First-principles data

Within r²SCAN + SOC, AsTeSe2 [P1] is found to have a valence spin splitting of 37 meV, a conduction spin splitting of 25 meV and a conduction spin splitting coefficient α of 0.30 eV Å. Within HSE06, chromium nitride (CrN) [P-6m2] is found to have a calculated band gap of 0.0 eV. BeH2Br2 [C2/c] was studied in r²SCAN+rVV10, where its energy above hull equals 19 meV/atom, its cohesive energy equals 2.97 eV/atom and its density equals 3.08 g/cm³. Within r²SCAN+rVV10, ordered Rb1.5Li0.5CuCl4 [C2/m] is found to have a volume of 27 Å³ per atom. Within r2SCAN, the Ba-Ru-Sn compound BaRuSn3 [I4mm] is found to have a states at the Fermi level per eV per atom of its element (Ba 5d) of 0.68, a states at the Fermi level per eV per atom of its element (Ru 4d) of 1.21, a states at the Fermi level per eV per atom of its element (Sn 5s) of 0.080 and a states at the Fermi level per eV per atom of its element (Sn 5p) of 0.53. amorphous Sb31Se56S13 was studied in r²SCAN+rVV10 (remark: a learned potential made the glass; this method failed its lab check; its conductivities tend to be low), where its Allen-Feldman thermal conductivity (600 K) equals 0.172 W/(m K). Sn4SeS5 [C2/m] was studied in HSE06, where its calculated band gap with spin-orbit coupling equals 0.00 eV. Ca3La2Pd2 [C2/m] was studied in r2SCAN, where its density equals 4.61 g/cm³.